Simulation summary

Ga2Na2Se3Te in C2 was studied in r2SCAN+rVV10, where its Te 5p-band center vs. VBM (occupied states) equals -1.50 eV, its Se 4p orbital occupancy per atom equals 4.7 and its Se 4p-band center vs. VBM (occupied states) equals -1.95 eV.
Within r2SCAN, Ag2Mo2O7 in P-1 is found to have a second-order elastic constant C24 of -6.7 GPa, a second-order elastic constant C25 of -1.8 GPa, a second-order elastic constant C26 of -6.2 GPa, a second-order elastic constant C34 of -7.2 GPa, a second-order elastic constant C35 of -6.8 GPa and a second-order elastic constant C36 of -10.1 GPa.
Within r2SCAN with HSE06 band edges, C49-TiSi2/Ge(100) is found to have an electron barrier height of 0.421 eV and a hole barrier height of 0.232 eV.
Within r2SCAN, the 99Ru Mössbauer effect in CuGa4Ru3 in Pmmm is found to have a ⟨δ⟩ relative to Ru metal of -0.64 mm/s.
CaCuFTe in P4/nmm was studied in PBEsol, where its atomic volume equals 18.3 Å³ per atom.
Within HSE06 + spin-orbit coupling, holes in clinopyroxene ZnSiO3 in C2/c is found to have a Seebeck coefficient at 600 K and a carrier concentration of 1e+18 cm⁻³ of 816 uV/K, a Seebeck coefficient at 600 K and a carrier concentration of 1e+19 cm⁻³ of 618 uV/K, a Seebeck coefficient at 600 K and a carrier concentration of 1e+20 cm⁻³ of 421 uV/K and a Seebeck coefficient at 600 K and a carrier concentration of 1e+21 cm⁻³ of 230 uV/K.
Within PBEsol, Al3PSb2 in I-4m2 (-0.5% biaxial strain in the (110) plane) is found to have an atomic volume of 25.9 Å³ per atom.
Within r2SCAN+rVV10, SeTe3W2 in P2/m is found to have a calculated band gap of 0.89 eV.
Within r2SCAN, Mg2NiPd in P4/mmm is found to have a R(450 nm) of 61 %, a R(550 nm) of 61 %, a R(633 nm) of 62 % and a R(650 nm) of 61 %.
Within LDA (VWN), Ni2PdZn in P4/mmm is found to have a magnetic moment of 0.24 Bohr magnetons per atom.
The (100) surface of CoNi3Si8 in Pm-3m (ending in half a plane of Ni over 4 Si) was studied in r2SCAN, where its vacuum work function equals 4.64 eV.
Within r2SCAN+rVV10, NiSi(011) grown on Cu(111) is found to have a work of separation of 3.04 J/m^2, a shortest interatomic distance across the interface of 2.20 Å and a work function difference (NiSi minus Cu) of -0.170 eV.
Au4PtSr in P-6m2 was studied in HSE06 (remark: doubtful: it includes the strain energy of another functional's geometry), where its ΔH_f equals -0.48 eV atom⁻¹.
Within r2SCAN, SrMg9Al3 in C2/m (remark: metallic, and in good metals electrons carry most of the heat) is found to have a Pugh's ductility index (B/G) of 1.51, a longitudinal sound velocity of 6.15 km/s, a shear sound velocity of 3.64 km/s, an average speed of sound of 4.04 km/s, a θ_Debye of 425 K and a minimum lattice contribution to the thermal conductivity of 0.94 W/mK.
Rb2MgNp3O12 in R-3m was studied in r2SCAN, where its m_e* (∥ ab) equals 41 m_e.
Within r2SCAN, HoTiGe in P4/nmm (remark: 4f levels left out) is found to have a calculated band gap of 0.00 eV.
CrNiTi2 in P4/mmm was studied in r2SCAN, where its magnetic moment equals 0.15 Bohr magnetons per atom.
γ-NOTa (-2.4% biaxial strain in the (001) plane) was studied in r2SCAN, where its strain energy per atom equals 24.38 meV/atom and its ⟨σ_∥⟩ (tension positive) equals -12.21 GPa.
Within DD-RSH-CAM, neutral Vac_In (3-fold site) in AlInO3 in R3 (40-atom cell) (remark: doubtful) is found to have a calculated largest eigenvalue gap in the neighborhood of the Fermi level of 3.970 eV.
AlMg2NbO6 in R3 was studied in PBEsol (remark: without LO-TO splitting), where its maximum zone-center phonon frequency (no LO-TO splitting) equals 786 cm-1.
Ag2AuF6Ga in C2/m was studied in r2SCAN, where its hole effective mass at 10° from [10−1] equals 2.0 m_e, its hole effective mass at 9° from [101] equals 4.4 m_e and its hole effective mass along b equals 8.9 m_e.
Within r2SCAN+U, F6MgO2V2 in P1 is found to have a ΔH_f of -3.08 eV atom⁻¹.
CrMo2NPt in P4/mmm was studied in r2SCAN, where its bulk modulus B_0 equals 247 GPa.
Within r2SCAN, Ag5In2 in Cccm is found to have an average partial charge on silver by Bader partitioning of -0.17 e and an average partial charge on indium by Bader partitioning of 0.42 e.